Simulation summary

crystal, space group, method, cell volume [Å³], number of atoms in the cell, volume per atom [Å³]
Cu4Rh2Sr, "I4/mmm, #139", r2SCAN, 212.7, 14, 15.19